With r2SCAN meta-GGA, we obtain for tetragonal Zr4AlGe (P4/mcc, tetragonal) a cell volume (12 atoms) of 246.1 Å³.

With HSE06 hybrid DFT, we obtain for tetragonal PtZnC4N4 (P4_2/mcm, tetragonal) a cell volume of 393.4 Å³ and a number of formula units Z of 2.